Computed values

Pb5CdSe3S3 (P4/mmm, tetragonal); PET-MAD-S 1.6 (machine-learned potential); volume of the conventional unit cell: 326.5 Å³; number of formula units Z: 1